Simulation summary

Formula; Symmetry; System; Functional; Result
GaAlBSb3; Cm, No. 8; -; HSE03; "calculated direct band gap 0.822 eV; hole effective mass mh* harmonically averaged over directions 0.140 m_0"
C2H8MgN2O4Te2; P21/c; at 8 GPa; r²SCAN+rVV10; calculated direct band gap 2.353 eV
C2H4FNS; P-1, No. 2; at 2 GPa; CAM-B3LYP; calculated direct band gap 7.282 eV
LuAlO3; R32; -; DD-PBE0; calculated direct band gap 7.122 eV